Computed values

Within r2SCAN, Ca 2p in trigonal BaCa2MgSi2O8 (space group P-3) (reference: calcium, in space group 225) is found to have a BE relative to the VBM of 344.46 eV, a binding energy shift ΔE_B of -1.74 eV, an initial-state component of the XPS chemical shift of -4.55 eV and a core-level shift due to final-state effects of 2.81 eV.

Ag 3d5/2 in orthorhombic Ag2SeO4 (space group Fddd) was studied in HSE06, where its BE relative to the VBM equals 364.00 eV.

Ga 2p in cubic ordered GaSb0.25As0.75 (space group P-43m) (reference: gallium, in space group 64) was studied in r2SCAN, where its BE relative to the VBM equals 1116.75 eV, its binding energy shift ΔE_B equals 0.35 eV, its initial-state component of the XPS chemical shift equals -0.15 eV and its core-level shift due to final-state effects equals 0.50 eV.

Ta 4f7/2 in tetragonal ZnTa2O6 (space group P4_2/mnm) was studied in HSE06, where its BE relative to the VBM equals 23.06 eV.

As 3d in cubic ordered In0.75Al0.25As (space group P-43m) (reference: arsenic, in space group 166) was studied in r2SCAN, where its BE relative to the VBM equals 40.05 eV, its binding energy shift ΔE_B equals -1.65 eV, its initial-state component of the XPS chemical shift equals -1.91 eV and its core-level shift due to final-state effects equals 0.25 eV.

Within HSE06, P 2p3/2 in cubic ordered Ga0.25Al0.75P (space group P-43m) is found to have a BE relative to the VBM of 127.44 eV.

F 1s in rhombohedral CoTiF6 (space group R-3) was studied in r2SCAN+U, where its BE relative to the VBM equals 683.13 eV.

Within HSE06, Ag 3d5/2 in orthorhombic TlAgTeO3 (space group Iba2) is found to have a BE relative to the VBM of 364.01 eV.

The Sn 3d core level of Mg2SnSiP4 (space group I-4) (reference: white tin, in space group 141) was studied in r2SCAN, where its BE relative to the VBM equals 485.11 eV, its binding energy shift ΔE_B equals 0.21 eV, its initial-state component of the XPS chemical shift equals -0.54 eV and its core-level shift due to final-state effects equals 0.76 eV.

Within r2SCAN, the O 1s core level of NbVO4 (space group I41md) (reference: IrO2, in space group 136) is found to have a BE relative to the VBM of 529.82 eV, a binding energy shift ΔE_B of -0.18 eV, an initial-state component of the XPS chemical shift of -1.12 eV and a core-level shift due to final-state effects of 0.94 eV.

Within HSE06, the Pt 4f7/2 core level of C4H6PtS6 (space group P21/c) is found to have a BE relative to the VBM of 71.39 eV.